DFT results

With r2SCAN+rVV10, we obtain for MoBS3 [P-3m1] a magnetic moment of 0.00 μB per formula unit.
Calculations on MnAsS4 [C2/m] with r2SCAN+rVV10 yield a magnetic moment of 2.26 μB per formula unit.
Calculations on Y2Co2Se5 [C2/m] with r2SCAN+rVV10 yield a magnetic moment of 0.00 μB per formula unit.
Calculations on Mg7Mn5O12 [P3m1] with r2SCAN (remark: other calculations of this phase find no net moment) yield a magnetic moment of 4.99 μB per formula unit.
With r2SCAN, we obtain for KPbF3 [R3c] a magnetic moment of 0.00 μB per formula unit.
With r2SCAN, we obtain for CsRu2P2 [I4/mmm] a magnetic moment of 0.00 μB per formula unit.
With r2SCAN, we obtain for Ta3Ga [Pm-3n] a magnetic moment of 0.00 μB per formula unit.
With r2SCAN, we obtain for NaGaS [C2/m] a magnetic moment of 0.00 μB per formula unit.
Calculations on Cs2K2Au [P4/mmm] with r2SCAN+rVV10 (remark: the magnetic order is undecided) yield a magnetic moment of 0.23 μB per formula unit.
Calculations on Ba40RuBi16O15 [I4mm] with r2SCAN+rVV10 yield a magnetic moment of 0.00 μB per formula unit.
With r2SCAN, we obtain for Li3Mg2RuO6 [C2/m] a magnetic moment of 0.00 μB per formula unit.
With PBEsol, we obtain for Mn2CuIn [F-43m] a magnetic moment of 0.27 μB per formula unit.
Calculations on YScHfO5 [I4/mmm] with r2SCAN yield a magnetic moment of 0.00 μB per formula unit.
With r2SCAN+U, we obtain for Sr2Ni(SeO3)3 [P-1] a magnetic moment of 0.00 μB per formula unit.
Calculations on K2CuMnCl6 [Cmc21] with r2SCAN+U+rVV10 yield a magnetic moment of 4.0 μB per formula unit.
With r2SCAN+U, we obtain for SrNiIn2O5 [Pbam] (remark: the magnetic order is undecided) a magnetic moment of 0.00 μB per formula unit.
Calculations on Ca2MnBiO6 [C2/m] with HSE06 (remark: other calculations of this phase find no net moment) yield a magnetic moment of 3.57 μB per formula unit.
With r2SCAN+rVV10, we obtain for CaCu2SnGeTe4 [Cm] a magnetic moment of 0.00 μB per formula unit.
Calculations on Li2Si4O9 [Pbcn] with r2SCAN+rVV10 yield a magnetic moment of 0.00 μB per formula unit.
With PBEsol, we obtain for TiWCo6Al4 [Pmmm] (remark: another spin order may be lower) a magnetic moment of 3.18 μB per formula unit.
Calculations on Hf4PdAu [P4/mmm] with r2SCAN yield a magnetic moment of 0.00 μB per formula unit.
With PBEsol, we obtain for MgCoPI [Pmm2] (remark: doubtful: it relaxed to a cell whose proportions differ from the given one's by over 8%; another spin order may be lower) a magnetic moment of 1.67 μB per formula unit.
Calculations on Pd6Cu2Au [P42/mnm] with r2SCAN yield a magnetic moment of 0.00 μB per formula unit.
With r2SCANh, we obtain for Zn2Ti3O8 [P31c] a magnetic moment of 0.00 μB per formula unit.